Computed values

Crystal	Space group	System	Theory	Result
γ-dicalcium silicate	-	P replacing Si	r2SCAN with HSE06 band edges	transition level above valence band (+1/-1) 5.03 eV; transition level below conduction band (+1/-1) 0.90 eV
triclinic Cu<sub>3</sub>Fe<sub>4</sub>(PO<sub>4</sub>)<sub>6</sub>	P-1	-	r2SCAN+U	energy above hull 0.0 meV/atom; density 4.01 g/cm³
monoclinic PtAuSe<sub>4</sub> (platinum gold selenide)	C2/m	-	r2SCAN+rVV10	colour CIELAB (L*) 85; colour CIELAB (a*) -1; colour CIELAB (b*) 4; colour CIELAB (C*) 4
tetragonal ordered ScAs<sub>0.2</sub>P<sub>0.8</sub>	I4/m	-	r2SCAN meta-GGA	states at the Fermi level per eV per atom of its element (Sc 3d) 0.12; states at the Fermi level per eV per atom of its element (As 4s) 0.00; states at the Fermi level per eV per atom of its element (As 4p) 0.089; states at the Fermi level per eV per atom of its element (P 3p) 0.075
orthorhombic KEuPS<sub>4</sub>	Pnma	-	r2SCAN+rVV10	net moment 1.0 μB per atom
monoclinic Ba<sub>4</sub>Ga<sub>2</sub>O<sub>7</sub> (barium gallium oxide)	P2<sub>1</sub>/c	-	r2SCAN meta-GGA	electrons per atom (filled shells, Ba 5p) 5.9; band centre from the valence band top (filled shells, Ba 5p) -10.62 eV; electrons per atom (filled shells, Ga 4s) 0.5; band centre from the valence band top (filled shells, Ga 4s) -4.62 eV; electrons per atom (filled shells, Ga 4p) 0.8; band centre from the valence band top (filled shells, Ga 4p) -2.40 eV
monoclinic sodium strontium orthoborate	P2<sub>1</sub>/c	(001)-oriented surface, outermost layer Na, subsurface O	r2SCAN meta-GGA	surface energy 0.7 J/m²
tetragonal ordered Mg<sub>0.6</sub>Hg<sub>0.4</sub>Se	I-4m2	-	DFT (PBEsol)	hole mass (harmonic mean over directions) 0.270 m_e; shear modulus (Hill average) 14.55 GPa; Young's modulus (Hill average) 39.70 GPa; elastic constant C11 74.04 GPa; elastic constant C12 30.99 GPa
tetragonal YHfIn intermetallic	P4/nmm	-	r2SCAN meta-GGA	mean Bader basin volume (Y) 18.5 Å³; mean Bader basin volume (Hf) 22.6 Å³; mean Bader basin volume (In) 37.7 Å³
Ca2AuGa	Fm-3m	-	r2SCAN meta-GGA	lowest optical phonon at the zone centre (negative if imaginary) 65.74 cm⁻¹; electron-phonon coupling constant λ 0.448; electrons' mean free path at 300 K 7.548 nm
Nb2AlB6	P6/mmm	-	r2SCAN meta-GGA	field gradient Vzz (Nb) 3.49 ×10²¹ V/m²; field gradient's asymmetry (Nb) 0.00; quadrupole coupling size (Nb) 27.0 MHz; highest NQR line (Nb) 4.50 MHz; field gradient Vzz (Al) 0.80 ×10²¹ V/m²; field gradient's asymmetry (Al) 0.00
CaY2RhO6	P21/c	-	r2SCAN meta-GGA	energy of formation -2.8 eV per atom